Calculations on the (1110) face of Zn3Mg2SeS4 (space group I-4m2) (Zn3Mg2SeS4 termination above Zn3Mg2SeS4, from the bulk band edges) with r2SCAN yield a VBM depth below vacuum of 6.41 eV. Calculations on the (101) face of BiTlKF6 (space group Pmmm) with r2SCAN yield a VBM depth below vacuum of 6.78 eV. With HSE06, we obtain for the (10-11) face of SnSr4O6 (space group R-3c) (Sr termination above O, from the bulk band edges) a VBM depth below vacuum of 5.41 eV. With HSE06, we obtain for the (001) surface of Ga2SiSe (space group I-42d) (ending in half a plane of Ga over SiSe, from the bulk band edges) a VBM depth below vacuum of 5.17 eV.